Computed values

orthorhombic AlAuS₂ [Pccm] by r²SCAN+rVV10 → elastic tensor component C11 22.3 GPa, elastic tensor component C12 29.3 GPa, elastic tensor component C13 12.8 GPa, elastic tensor component C22 96.2 GPa, elastic tensor component C23 16.1 GPa, elastic tensor component C33 110 GPa
triclinic C₈H₂₀Br₂CoO₆ [P-1] by r²SCAN+rVV10 → elastic tensor component C11 27.9 GPa, elastic tensor component C12 14.3 GPa, elastic tensor component C13 8.9 GPa, elastic tensor component C22 41.2 GPa, elastic tensor component C23 8.2 GPa, elastic tensor component C33 22.8 GPa